## filled Re3B-type V₃PN
r2SCAN meta-GGA results
rms displacement of N along the a axis at 298 K: 0.065 Å
u_rms(N) along b at 298 K: 0.063 Å
rms displacement of N along c at 298 K: 0.065 Å

## Ta₄N₅ (tantalum nitride) [#87]
r2SCAN meta-GGA results
rms displacement of Ta along c at 298 K: 0.057 Å
u_rms,⊥c(Ta, 298 K): 0.053 Å
rms displacement of N along c at 298 K: 0.060 Å
u_rms,⊥c(N, 298 K): 0.061 Å